Calculated properties

Cs2NaScP2 (space group Ibam), at 600 K
functional: r2SCAN+rVV10
single-grain lattice thermal conductivity κl (a axis, 100 nm grain): 0.75 W/(m·K)
phonon thermal conductivity in the b direction inside one 100 nm grain: 0.40 W/(m·K)
intragrain lattice thermal conductivity along c for a grain size of 100 nm: 1.2 W/(m·K)

GeAsTe (space group Pnna), at 600 K
functional: r2SCAN+rVV10
single-grain lattice thermal conductivity κl (a axis, 100 nm grain): 1.2 W/(m·K)
phonon thermal conductivity in the b direction inside one 100 nm grain: 1.1 W/(m·K)
intragrain lattice thermal conductivity along c for a grain size of 100 nm: 0.23 W/(m·K)

ordered Sr0.5Ca0.5F2 (space group I41/amd, tetragonal), T = 300 K
functional: DFT-r2SCAN
single-grain lattice thermal conductivity κl (a axis, 100 nm grain): 3.6 W/(m·K)
phonon thermal conductivity in the b direction inside one 100 nm grain: 3.6 W/(m·K)
intragrain lattice thermal conductivity along c for a grain size of 100 nm: 3.8 W/(m·K)

CaCoOS (space group P63mc, hexagonal), T = 600 K
functional: DFT-r2SCAN
single-grain lattice thermal conductivity κl (a axis, 100 nm grain): 3.8 W/(m·K)
phonon thermal conductivity in the b direction inside one 100 nm grain: 3.8 W/(m·K)
intragrain lattice thermal conductivity along c for a grain size of 100 nm: 2.3 W/(m·K)

BaFeRhO6 (space group P312, trigonal), T = 600 K
functional: r2SCAN+U
single-grain lattice thermal conductivity κl (a axis, 100 nm grain): 3.1 W/(m·K)
phonon thermal conductivity in the b direction inside one 100 nm grain: 3.1 W/(m·K)
intragrain lattice thermal conductivity along c for a grain size of 100 nm: 1.3 W/(m·K)

Tb7CoI12 (space group R-3, rhombohedral), T = 600 K
functional: r2SCAN+rVV10
single-grain lattice thermal conductivity κl (a axis, 100 nm grain): 0.31 W/(m·K)
phonon thermal conductivity in the b direction inside one 100 nm grain: 0.31 W/(m·K)
intragrain lattice thermal conductivity along c for a grain size of 100 nm: 0.34 W/(m·K)

YScO3 (space group P63cm), at 600 K
functional: DFT-r2SCAN
single-grain lattice thermal conductivity κl (a axis, 100 nm grain): 4.4 W/(m·K)
phonon thermal conductivity in the b direction inside one 100 nm grain: 4.4 W/(m·K)
intragrain lattice thermal conductivity along c for a grain size of 100 nm: 3.8 W/(m·K)

Ba2MgBi2 (space group Cmc21, orthorhombic), T = 300 K
functional: r2SCAN+rVV10
single-grain lattice thermal conductivity κl (a axis, 100 nm grain): 1.5 W/(m·K)
phonon thermal conductivity in the b direction inside one 100 nm grain: 0.70 W/(m·K)
intragrain lattice thermal conductivity along c for a grain size of 100 nm: 0.98 W/(m·K)